Computed values

crystal & symmetry & method & formation energy from the elements [eV atom⁻¹] \\
\hline
Ca$_4$Bi$_2$N & #139 & r2SCAN+rVV10 & -1.1 \\